Computed values

r2SCAN+U+rVV10 run on Tl2VBr5Cl (space group I4mm) finished: electron effective mass m* = 2.30 m₀
r²SCAN run on KNaMgBr2Cl2 (space group Pnma) finished: heat of formation = -2.0 eV/atom
derived from diffusion Monte Carlo on cohesion (with LDA's fixed nodes) and from the RPA on formation and cohesion (on r2SCAN's orbitals) run on Sr2(CN2)F2 (space group P-3m1) finished: amount by which the random phase approximation underestimates the cohesive energy = 0.27 eV/atom
r2SCAN+rVV10 run on C7H6N2S3 (space group P21/c) finished: mean Bader effective charge QB of C = -0.02 e, mean Bader effective charge QB of H = 0.31 e, mean Bader effective charge QB of N = -1.23 e, mean Bader effective charge QB of S = 0.24 e
r2SCAN+rVV10 shifted to the HSE06 gap run on KGdSiS4 (space group P21) finished: index of refraction at 589 nm almost perpendicular to the ab-plane = 2.18, n (E ∥ b, λ = 589 nm) = 2.22, refractive index n at 4° from [100] (λ = 589 nm) = 2.27
r²SCAN run on Y6ZnGe2S14 (space group P3) finished: elastic stiffness constant C11 = 116 GPa, elastic stiffness constant C12 = 43.5 GPa, elastic stiffness constant C13 = 54.9 GPa, elastic stiffness constant C33 = 63.2 GPa, elastic stiffness constant C44 = 42.2 GPa, elastic stiffness constant C14 = 4.0 GPa
r2SCAN+rVV10 run on SnIrTeSe6 (space group P-1) finished: V/N = 28 Å^3/atom
r2SCAN with HSE06 band edges run on Ca5Ge3O11 (space group P-1), Ca self-interstitial (Ca_i), in the growth that favours it most (remark: further charges may be stable) finished: formation energy E_f of the defect with charge +2 for a Fermi level at the top of the valence band = -2.45 eV, formation energy E_f of the defect with charge +1 for a Fermi level at the top of the valence band = 1.81 eV, formation energy E_f of the defect with charge 0 for a Fermi level at the top of the valence band = 4.85 eV
r²SCAN run on HfPd4Zn3 (space group Pmma) finished: C_abs/V of a small sphere in water (400–700 nm) = 18 μm²/μm³, C_abs/V of a small sphere in water (700–1350 nm) = 5.2 μm²/μm³
r²SCAN run on Nb2AsP (space group Pmn21) finished: ρ_calc = 6.99 g/cm³, cohesive energy of the solid = 5.62 eV/atom, density of states at the Fermi level = 0.369 per eV per atom
r²SCAN run on NaAlHfO4 (space group I-4), on the lattice of NaAlVO4 finished: softest optical mode frequency at q = 0 (negative if unstable) = 162.4 cm^-1
HSE06+SOC run on pyrite-type ruthenium ditelluride, electron carriers finished: Seebeck coefficient S at T = 300 K and doping concentration 1e+18 cm⁻³ = -335 uV/K, Seebeck coefficient S at T = 300 K and doping concentration 1e+19 cm⁻³ = -153 uV/K, Seebeck coefficient S at T = 300 K and doping concentration 1e+20 cm⁻³ = -44 uV/K